Calculated properties

rubidium selenide (Rb₂Se) in Pnma / r²SCAN / total spin moment per formula unit 0.00 μB
HgPb₄ in R-3m / r²SCAN / total magnetic moment per formula unit 0.00 Bohr magnetons
Sc₃IrAg₂ in Cmmm / r²SCAN / magnetic moment 0.00 μB per formula unit
MnSn4 in I4/mmm / r²SCAN / total spin moment 3.62 μB/formula unit